{"formula": "rhombohedral AgO8S2V", "sg": "R-3", "xc": "r2SCAN+U", "saturation magnetization [T]": 0.16}
{"formula": "hexagonal CuRh2Sr4Zn", "sg": "P-6m2", "xc": "r2SCAN+rVV10", "bulk elastic modulus [GPa]": 29}
{"formula": "Sr2VO4Cl", "sg": "Pbcm", "xc": "r2SCAN", "B/G": 1.66, "longitudinal elastic wave velocity (v_l) [km/s]": 5.11, "transverse elastic wave velocity v_t [km/s]": 2.95, "Debye velocity [km/s]": 3.28, "Debye temp. [K]": 375, "κ_L,min [W/m·K]": 0.90}
{"formula": "orthorhombic Au5CaPd2", "sg": "Pbam", "xc": "r2SCAN", "small-sphere absorption in water over the 400–700 nm range [μm²/μm³]": 22, "small-sphere absorption in water over the 700–1350 nm range [μm²/μm³]": 5.4}
{"formula": "rhombohedral stannum indium sulfide (In4SnS8)", "sg": "R3m", "xc": "r2SCAN", "energy separation between the two highest valence bands [eV]": 0.01}
{"formula": "C12H8S4", "sg": "P-1", "xc": "r2SCAN+rVV10 shifted to the HSE06 gap", "long-wavelength limit of the optical refractive index n_∞": 2.01, "electronic part of the relative permittivity (ε_el)": 4.03, "real part of the complex refractive index at 589 nm": 2.09, "zero-frequency electronic birefringence Δn(0)": 0.449, "birefringence at 589 nm": 0.530, "V-number": 16}
{"formula": "rhombohedral Al3MnY2", "sg": "R-3m", "xc": "r2SCAN", "bulk elastic modulus [GPa]": 79}
{"formula": "monoclinic AlCa2O6Pd", "sg": "P21/c", "xc": "r2SCAN", "mean Ca Bader volume [Å^3]": 10.9, "mean Pd Bader volume [Å^3]": 10.3, "mean Al Bader volume [Å^3]": 3.2, "mean O Bader volume [Å^3]": 12.0}
{"formula": "monoclinic Hf4S3Se5", "sg": "Pm", "case": "ordered Pm structure with 54% unlike-atom pairs", "xc": "r2SCAN+D3(BJ)", "volume [Å³/atom]": 25}
{"formula": "Tl3Zn2F7", "sg": "I4/mmm", "xc": "r2SCAN", "E_hull [meV atom⁻¹]": 0.0, "cohesive energy per atom [eV/atom]": 3.55, "density [g/cc]": 7.76, "formation energy per atom including spin-orbit coupling [eV/atom]": -2.225}
{"formula": "monoclinic CeCl8Cs2", "sg": "C2/m", "xc": "HSE06", "calculated band gap [eV]": 3.2}
{"formula": "orthorhombic CuF4Sr", "sg": "Cmc21", "xc": "r2SCAN", "magnetic moment per atom [μB per atom]": 0.0}